Formula & Symmetry & Theory & Result \\
\hline
RbLiCd2Bi2 & P-3m1 & r²SCAN & conventional cell volume 189.1 Å³; number of atoms in the cell 6 \\
trigonal cesium lead oxide (CsPb$_3$O$_6$) & P$\bar{3}$1m & r²SCAN & conventional cell volume 225.5 Å³; number of atoms in the cell 10; volume per atom 22.55 Å³ \\